DFT results

compound  symmetry  theory  result  experiment
ZnMgCsF₆  Imma, orthorhombic  r2SCAN meta-GGA  energy above the hull (EAH) 13 meV per atom; cohesive energy (E_coh) 3.87 eV/atom; N(EF) 0.35 per eV per atom; bare electronic specific heat coefficient γ 7.38 mJ/(mol K²); density ρ 4.12 g cm⁻³  -
Cu6AgGa  P-6m2  r2SCAN meta-GGA  energy above the hull (EAH) 51 meV per atom; cohesive energy (E_coh) 3.64 eV/atom; N(EF) 0.24 per eV per atom; bare electronic specific heat coefficient γ 4.56 mJ/(mol K²); density ρ 9.24 g cm⁻³  -
Nb2Se  P4/nmm  r²SCAN+rVV10  energy above the hull (EAH) 7 meV per atom; cohesive energy (E_coh) 6.04 eV/atom; N(EF) 0.61 per eV per atom; bare electronic specific heat coefficient γ 4.32 mJ/(mol K²); density ρ 7.71 g cm⁻³  -
La2Ru2Al2C  C2/m  r2SCAN meta-GGA  energy above the hull (EAH) 12 meV per atom; cohesive energy (E_coh) 5.57 eV/atom; N(EF) 0.51 per eV per atom; bare electronic specific heat coefficient γ 8.33 mJ/(mol K²); density ρ 6.39 g cm⁻³  -
AuRhY₂  Amm2, orthorhombic  r2SCAN meta-GGA  energy above the hull (EAH) 22 meV per atom; cohesive energy (E_coh) 5.17 eV/atom; N(EF) 0.61 per eV per atom; bare electronic specific heat coefficient γ 5.80 mJ/(mol K²); density ρ 8.85 g cm⁻³; formation energy per atom including spin-orbit coupling -0.911 eV/atom  -
GaRh₅Y₂B₂  P4/mbm, tetragonal  r2SCAN meta-GGA  energy above the hull (EAH) 0.0 meV per atom; cohesive energy (E_coh) 5.94 eV/atom; N(EF) 0.30 per eV per atom; bare electronic specific heat coefficient γ 7.1 mJ/(mol K²); density ρ 9.21 g cm⁻³  -
B2 AgMg  -  r2SCAN meta-GGA  energy above the hull (EAH) 0.0 meV per atom; cohesive energy (E_coh) 2.50 eV/atom; N(EF) 0.27 per eV per atom; bare electronic specific heat coefficient γ 1.28 mJ/(mol K²); density ρ 6.09 g cm⁻³  density 6.05 g/cm³ (beta', single crystal, 250 K)
La-123 (LaBCO) (Ba2LaCu3O7)  -  r2SCAN meta-GGA  energy above the hull (EAH) 5 meV per atom; cohesive energy (E_coh) 5.07 eV/atom; N(EF) 0.23 per eV per atom; bare electronic specific heat coefficient γ 7.0 mJ/(mol K²); density ρ 6.64 g cm⁻³  -
Ga₄Pd₃IrLa₂  P4̄m2, tetragonal  r2SCAN meta-GGA  energy above the hull (EAH) 3 meV per atom; cohesive energy (E_coh) 4.72 eV/atom; N(EF) 0.64 per eV per atom; bare electronic specific heat coefficient γ 15.1 mJ/(mol K²); density ρ 9.17 g cm⁻³; formation energy per atom including spin-orbit coupling -0.852 eV/atom  -
PtCa₂Ge₃  Cm, monoclinic  r2SCAN meta-GGA  energy above the hull (EAH) 97 meV per atom; cohesive energy (E_coh) 4.30 eV/atom; N(EF) 0.24 per eV per atom; bare electronic specific heat coefficient γ 3.42 mJ/(mol K²); density ρ 6.68 g cm⁻³; formation energy per atom including spin-orbit coupling -0.712 eV/atom  -
RhCs₂Br₆  Fm3̄m, cubic  r²SCAN+rVV10  energy above the hull (EAH) 20 meV per atom; cohesive energy (E_coh) 3.01 eV/atom; N(EF) 0.46 per eV per atom; bare electronic specific heat coefficient γ 9.72 mJ/(mol K²); density ρ 4.82 g cm⁻³  -
SrAg3Ga3  R-3m  r2SCAN meta-GGA  energy above the hull (EAH) 95 meV per atom; cohesive energy (E_coh) 2.91 eV/atom; N(EF) 0.24 per eV per atom; bare electronic specific heat coefficient γ 4.06 mJ/(mol K²); density ρ 7.19 g cm⁻³  -
Ni2CuB2  P4/mbm  r2SCAN meta-GGA  energy above the hull (EAH) 64 meV per atom; cohesive energy (E_coh) 5.25 eV/atom; N(EF) 0.31 per eV per atom; bare electronic specific heat coefficient γ 3.70 mJ/(mol K²); density ρ 7.95 g cm⁻³  -
ordered Ba₀.₃₇₅Sr₀.₃₇₅Ca₀.₂₅  Pmmm, orthorhombic  r2SCAN meta-GGA  energy above the hull (EAH) 35 meV per atom; cohesive energy (E_coh) 1.94 eV/atom; N(EF) 0.84 per eV per atom; bare electronic specific heat coefficient γ 1.98 mJ/(mol K²); density ρ 2.81 g cm⁻³  -
In₃AgPt₄Sr₂  P4̄m2, tetragonal  r2SCAN meta-GGA  energy above the hull (EAH) 57 meV per atom; cohesive energy (E_coh) 4.33 eV/atom; N(EF) 0.39 per eV per atom; bare electronic specific heat coefficient γ 9.2 mJ/(mol K²); density ρ 10.44 g cm⁻³; formation energy per atom including spin-orbit coupling -0.662 eV/atom  -
Zn₂Ni₂NbTi₂  R3̄m, rhombohedral  r2SCAN meta-GGA  energy above the hull (EAH) 120 meV per atom; cohesive energy (E_coh) 4.22 eV/atom; N(EF) 0.64 per eV per atom; bare electronic specific heat coefficient γ 10.57 mJ/(mol K²); density ρ 7.14 g cm⁻³  -